We ran PET-OMat-S (machine-learned potential) on ZrTa3Ga2 (Fmm2) and found that its unit cell volume (24 atoms) is 427.8 Å³ and its volume per atom is 17.83 Å³. We ran DFT-PBE on IrPtGeSi (Pm) and found that its unit cell volume (8 atoms) is 125.3 Å³. When Sb3Al2GaP2As4 (Cm) is calculated with DFT-PBEsol, the unit cell volume is 566.0 Å³ and the number of formula units Z is 2. When Cu2CdSnSTe3 (Cm) is calculated with PET-OMat-S (machine-learned potential), the unit cell volume is 455.2 Å³ and the number of atoms in the cell is 16. We ran DFT-PBEsol on MgNiGa (I4mm) and found that its unit cell volume is 86.18 Å³ and its number of formula units Z is 2. When CaLaY2Te4 (P2/m) is calculated with PET-OMat-S (machine-learned potential), the unit cell volume (8 atoms) is 249.4 Å³. When ZnInSbTe (R3m) is calculated with r2SCAN+rVV10, the unit cell volume (hexagonal axes, 12 atoms) is 377.5 Å³. We ran r2SCAN+rVV10 on KNa4In2 (Pmmn) and found that its unit cell volume (14 atoms) is 470.8 Å³. We ran MACE-MPA-0 (machine-learned potential) on PbSiC2 (P-4m2) and found that its unit cell volume is 57.82 Å³, its number of formula units Z is 1 and its volume per atom is 14.46 Å³. When LaOsO3 (Pnma) is calculated with DFT (r2SCAN), the unit cell volume is 252.8 Å³ and the number of formula units Z is 4. We ran DFT-PBEsol on corundum-type diindium trioxide and found that its unit cell volume (hexagonal axes, 30 atoms) is 390.4 Å³ and its volume per atom is 13.01 Å³. We ran DFT-PBEsol on monoclinic digallium trisulfide (Cc) and found that its unit cell volume (Z = 4) is 426.8 Å³. We ran PBE+D3(BJ) on Ge3Sb4 (P63/m) and found that its unit cell volume is 456.8 Å³ and its number of formula units Z is 2. When TiIn7 (Fm-3m) is calculated with optB88-vdW, the unit cell volume is 782.7 Å³ and the number of formula units Z is 4. When Ge3Si (Cm) is calculated with GFN1-xTB (tight binding), the unit cell volume is 569.4 Å³, the number of formula units Z is 6 and the volume per atom is 23.72 Å³. We ran DFT-PBE on IrPt3Si4 (Pm) and found that its unit cell volume is 120.7 Å³ and its number of atoms in the cell is 8.